First-principles data

HfZr2TiO8 (space group P-42m); r2SCAN0; calculated band gap: 6.2 eV
antifluorite sodium monoxide; LDA; calculated band gap: 2.2 eV